Computed values

Crystal, Space group, Functional, Remark, Total magnetic moment [μB per formula unit]
MnGa4, Im-3m, RPBE, in its own antiferromagnetic order, 0.00
Ag2Mn2TiSe6, P-31m, HSE, another spin order may be lower, 8.00
Fe6ZnGa, R-3m, r²SCAN, -, 15.77
SrCoRuO5, P21/c, r²SCAN, -, 0.00